Computed values

Task: estimate the r2SCAN meta-GGA result for the cerium titanium oxide CeTi2O6 (space group C2/c, #15) (300 K).
Answer: median MFP of heat-carrying phonons 14 nm, median heat-carrier speed 2.9 km/s and median τ of heat-carrying phonons 4.9 ps

Q: What does r2SCAN+rVV10 give for C6H10N2O4 (space group Ibam, #72)?
A: The principal component of the electric field gradient at the nitrogen site is -0.103 ×10²¹ V/m², the ηQ(N) is 0.65, the magnitude of CQ(N) is 0.051 MHz and the highest ν_NQR(N) is 0.046 MHz.

Task: estimate the r2SCAN meta-GGA result for YOs2Si2 (space group I4/mmm).
Answer: absorptive part of the interband relative permittivity at 3 eV 10 and absorptive part of the interband relative permittivity at 5 eV 11

Q: What does r2SCAN meta-GGA give for a cadmium substitutional on aluminum (Cd_Al) (site 2 of 2) in ordered Ga0.4Al0.6P (space group C2, #5) (1 out of 9)?
A: The calculated largest energy gap near the Fermi level is 1.834 eV and the calculated E_gap (HOMO-LUMO) is 0.000 eV.

Task: estimate the r2SCAN meta-GGA result for MnFe2Pt intermetallic (space group I4/mmm, #139).
Answer: plasma frequency 4.40 eV, vF,rms 4.01 ×10⁵ m/s, bulk resistivity × electron mean free path 11.9 ×10⁻¹⁶ Ω m², minimum plasma frequency 4.04 eV, largest intraband plasma frequency 4.57 eV and ρ × λ (best axis) 11.1 ×10⁻¹⁶ Ω m²

Task: estimate the r2SCAN meta-GGA result for La6CuSn2 intermetallic (space group P-62m, #189).
Answer: net spin magnetisation including spin-orbit coupling 1.45 μB per formula unit

Q: What does r2SCAN+rVV10 with HSE06 band edges give for the tetragonal Na3PaF8(110)/zinc-blende AlSb(110) heterojunction?
A: The band offset VBM(Na3PaF8) − VBM(AlSb) is -5.92 eV and the band offset CBM(Na3PaF8) − CBM(AlSb) is -1.17 eV.

Task: estimate the r2SCAN+rVV10 with HSE06 band edges result for the corundum-type Mg4Nb2O9(0001)/pyrite-type RuTe2(111) heterojunction.
Answer: band offset VBM(Mg4Nb2O9) − VBM(RuTe2) -1.47 eV and band offset CBM(Mg4Nb2O9) − CBM(RuTe2) 3.08 eV

Q: What does r2SCAN+U+rVV10 give for MnCs2Cl2F2 (space group I4/mmm, #139)?
A: The E_hull is 65 meV/atom and the theoretical density is 4.13 g/cc.

Task: estimate the HSE06 hybrid DFT result for CuBC4N4 (space group P-43m, #215).
Answer: calculated Eg^dir 4.951 eV

Q: What does r2SCAN+rVV10 give for ordered ScOBr0.5Cl0.5 (space group Pmm2, #25)?
A: The atomic volume is 19.3 Å^3/atom.

Q: What does r2SCAN meta-GGA give for Zr2Ti3Ni2 intermetallic (space group C2/m, #12)?
A: The elastic stiffness constant C11 is 214 GPa, the elastic stiffness constant C12 is 114 GPa, the elastic stiffness constant C13 is 87.7 GPa, the elastic stiffness constant C22 is 150 GPa, the elastic stiffness constant C23 is 115 GPa and the elastic stiffness constant C33 is 183 GPa.